Computed values

We ran PBEsol on In₄GaN₄Sb [R3m] and found that its volume of the unit cell (hexagonal axes, 30 atoms) is 520.5 Å³.
We ran PBEsol on Zr₄C₂NO [Cmmm] and found that its volume of the unit cell (Z = 2) is 196.1 Å³.
When CaGd₄O₄(BO₃)₂ [P1̄] is calculated with r2SCAN, the volume of the unit cell (Z = 1) is 231.4 Å³.
When ZrO₂ [P4₂/nmc] is calculated with r2SCAN, the volume of the unit cell is 67.80 Å³, the number of atoms in the cell is 6 and the volume per atom is 11.30 Å³.
When RaCd₂Bi₂ [P3̄m1] is calculated with HISS, the volume of the unit cell (5 atoms) is 178.5 Å³ and the volume per atom is 35.71 Å³.
We ran r2SCAN on Cs₂LiMnI₆ [P3̄m1] and found that its volume of the unit cell is 401.4 Å³ and its number of formula units Z is 1.
We ran r2SCAN on löllingite (FeAs₂) and found that its volume of the unit cell is 90.00 Å³, its number of atoms in the cell is 6 and its volume per atom is 15.00 Å³.
When CdZn₂Se₂Te [P3m1] is calculated with LDA, the volume of the unit cell (6 atoms) is 150.4 Å³.
We ran PW91 on cubic perovskite KTaO₃ and found that its volume of the unit cell (5 atoms) is 65.13 Å³ and its volume per atom is 13.03 Å³.
When Ti2SnO6 [P-421m] is calculated with r²SCAN+rVV10, the volume of the unit cell (Z = 8) is 784.1 Å³ and the volume per atom is 10.89 Å³.
We ran SevenNet-l3i5 (machine-learned potential) on InPS₃ [Immm] and found that its volume of the unit cell (20 atoms) is 533.4 Å³ and its volume per atom is 26.67 Å³.
We ran r2SCAN on Fe₁₄AlSi [P4/mmm] and found that its volume of the unit cell is 191.0 Å³ and its number of atoms in the cell is 16.
When BeCd2ZnSe4 [R3m] is calculated with PET-MAD-S 1.6 (machine-learned potential), the volume of the unit cell (hexagonal axes) is 581.9 Å³, the number of formula units Z is 3 and the volume per atom is 24.25 Å³.
We ran r²SCAN+U on ZnV₂TeO₈ [P2₁/c] and found that its volume of the unit cell (Z = 4) is 689.3 Å³.
When HgAl2S4 [I-4] is calculated with r2SCAN, the volume of the unit cell (14 atoms) is 318.6 Å³.
When CoNi₂Si₃ [P4/mmm] is calculated with PBEsol, the volume of the unit cell is 64.57 Å³ and the number of atoms in the cell is 6.